First-principles data

compound, symmetry, theory, remark, result
Cs2HgO2, I4/mmm, r2SCAN meta-GGA, -, net magnetic moment 0.00 μB per formula unit
monoclinic LiBi4S7, C2/m, r²SCAN+rVV10, -, magnetic moment per formula unit 0.00 μB
titanite-type CaAlSiO4F, -, r2SCAN meta-GGA, -, net moment 0.00 μB/formula unit
tetragonal MnFePt6, P4/mmm, MS2, -, net magnetic moment 8.96 μB per formula unit
cubic Ca3Ir, Pm-3m, GGA-PBE, -, total magnetic moment 0.00 μB/formula unit
Y8Si, P-1, r2SCAN meta-GGA, the magnetic order is undecided, net magnetic moment 3.10 μB/formula unit
cubic Ni4N, Pm-3m, r2SCAN meta-GGA, -, net moment per formula unit 1.89 μB
hexagonal Mg5Pd2, P6_3/mmc, r2SCAN meta-GGA, -, net moment per formula unit 0.00 μB
orthorhombic Ta3O2, Aem2, r2SCAN meta-GGA, -, total magnetic moment per formula unit 0.00 μB
tetragonal YCoB4, I4/mmm, r2SCAN meta-GGA, -, net moment 0.00 μB/formula unit
rhombohedral CaTaN2, R-3m, GGA-PBEsol, -, net moment 0.00 μB/formula unit
cubic V2MoRu, Fm-3m, r2SCAN meta-GGA, -, total spin moment 0.00 μB per formula unit
HfPdCu, P4/nmm, r2SCAN meta-GGA, -, total magnetic moment 0.00 μB/formula unit
trigonal MgCuZn4O6, P3, r2SCAN meta-GGA, another spin order may be lower, total spin moment per formula unit 1.00 μB
KVF6, P-31c, r2SCAN meta-GGA, -, total spin moment 0.00 μB per formula unit
hexagonal PrPdHg, P-62m, r2SCAN meta-GGA, 4f moments left out, total spin moment 0.00 μB/formula unit